Computed values

scandium hafnium nitride (ScHf4N5) (#166), P interstitial; r2SCAN; change of the cell's net moment with one P atom added 0.00 μB